Within r2SCAN, Pt3Rh2CuAl6 intermetallic (#65) is found to have a cell volume V of 330.5 Å³, a number of formula units Z of 2 and a volume per atom of 13.77 Å³.